Calculated properties

According to r2SCAN+rVV10, Ba2MgAlTe5 (Cmc21) has a DOS-weighted average of E − EF over occupied Te 5p states of -1.48 eV.